Computed values

With r²SCAN, we obtain for LaYAu₂ in P4/mmm a real part of the relative permittivity at 633 nm of -3.3 and an imaginary part of the dielectric constant at a wavelength of 633 nm of 14.